Simulation summary

- MgHfZrO5 [Amm2]: PBEsol volume of the unit cell 423.0 Å³, number of formula units Z 4